Task: estimate the DFT (r2SCAN) result for SrLiAs (space group P6̄m2, no. 187) (remark: without LO-TO splitting).
Answer: highest phonon wavenumber at q = 0 (without LO–TO splitting) 401 1/cm

Q: What does strained cells' levels (r2SCAN, without spin-orbit coupling) give for PdBe₃S₄ (space group P4₂/mmc, no. 131) (temperature: 300, bands: hse06, carriers: holes, doping: 19)?
A: The deformation potential constant for holes is 0.8 eV.

Task: estimate the HSE06 with spin-orbit coupling result for SnMgP₂ (space group I4̄2d, no. 122).
Answer: calculated band-gap energy 2.13 eV

Q: What does crystal optics for second-harmonic generation (r2SCAN's bands, shifted to HSE06's gap) give for RbHTeO₃ (space group P1, no. 1) (wavelength: 1064)?
A: The birefringent walk-off at the best phase-matching orientation for a 1064 nm pump is 4.3 deg, the birefringence (λ = 1064 nm) is 0.137 and the min. phase-matched λ_2ω is 263 nm.